{"formula": "orthorhombic GaTaO₄", "sg": "Pnc2", "xc": "r2SCAN", "Pugh's ratio B/G": 2.52, "longitudinal speed of sound [km s⁻¹]": 6.33, "sound velocity v_T (shear mode) [km s⁻¹]": 3.23, "Debye velocity [km s⁻¹]": 3.61, "T_D [K]": 489, "minimal lattice thermal conductivity (k_min) [W/m-K]": 1.5}
{"formula": "monoclinic TlRuO₄", "sg": "P2₁/c", "xc": "r2SCAN", "calculated VBM–CBM gap [eV]": 0.19}
{"formula": "tetragonal Zr₄RhPd", "sg": "P4/mmm", "xc": "r2SCAN", "imaginary part of the dielectric constant due to interband transitions at 0.5 eV": 67, "imaginary part of the dielectric constant due to interband transitions at 0.75 eV": 44, "imaginary part of the dielectric constant due to interband transitions at 1 eV": 37, "imaginary part of the dielectric constant due to interband transitions at 1.25 eV": 31, "imaginary part of the dielectric constant due to interband transitions at 1.5 eV": 29, "imaginary part of the dielectric constant due to interband transitions at 2 eV": 30}
{"formula": "monoclinic Ni₃PdSi₄", "sg": "P2₁/m", "xc": "r2SCAN", "spectral reflectance R(λ) at 450 nm [%]": 48, "spectral reflectance R(λ) at 550 nm [%]": 50, "spectral reflectance R(λ) at 633 nm [%]": 49, "spectral reflectance R(λ) at 650 nm [%]": 49}